Simulation summary

formula, space group, case, theory, remark, result
Mg4RhPtSi2 (magnesium rhodium platinum silicide), "P-6m2, No. 187", -, r²SCAN, -, interband ε2 (0.5 eV) 5.4; interband ε2 (0.75 eV) 22; interband ε2 (1 eV) 15; interband ε2 (1.25 eV) 14; interband ε2 (1.5 eV) 10; interband ε2 (2 eV) 15
intermetallic ZrPd8, "I4/mmm, No. 139", -, r²SCAN, -, absorption of a small sphere in water (400 to 700 nm) 13 μm²/μm³; absorption of a small sphere in water (700 to 1350 nm) 4.9 μm²/μm³
cubic diamond (carbon), -, tin–tin defect pair (SnC–SnC), r²SCAN, Sn_C–Sn_C(0) may not be converged, metastable transition level above valence band (0/-1) 4.00 eV
CdMg4O5 (cadmium magnesium oxide), "I4/mmm, No. 139", -, r²SCAN, -, formation energy -2.6 eV/atom
C12H17NS, "P2_1, No. 4", -, r2SCAN+rVV10, -, formation energy -0.1 eV/atom
"a-Ge–Sb–Se (37 at.% Ge, 19 at.% Sb and 44 at.% Se)", -, -, r2SCAN+rVV10, a learned potential made the glass, density 5.02 g/cm³
intermetallic CrIr2Pt, "P4/mmm, No. 123", -, r2SCAN with spin–orbit coupling, -, "orbital moments (spins along c, Cr) 0.058 μB; orbital moments (spins along c, Pt) 0.055 μB; orbital moments (spins along a, Cr) 0.079 μB"
CuBiO3 (copper bismuth oxide), -, "slab model of the (100) surface, ~10 Å thick, indexed on the ordered crystal's axes, outermost Bi replaced by As", HSE12, -, calculated band gap 0.2 eV
Pd4Ag3, Immm, -, r²SCAN, -, root-mean-square Fermi velocity 5.98 10⁵ m/s; plasma frequency along a 6.33 eV; plasma frequency along b 5.11 eV; plasma frequency along c 4.67 eV
Rb3As2Cl9, "P-3m1, No. 164", -, r2SCAN+rVV10, -, field gradient Vzz (As) -3.95 ×10²¹ V/m²; field gradient's asymmetry (As) 0.00; quadrupole coupling size (As) 29.7 MHz; highest NQR line (As) 14.9 MHz
Nb4SiS4(1 1 0) surface, "I4/mcm, No. 140", -, r²SCAN, -, surface energy 0.0 J/m2
Ag3WBr2Cl6, "C2/m, No. 12", -, r2SCAN+U+rVV10, -, site moments (W) 1.14 μB; site moments (Br) -0.10 μB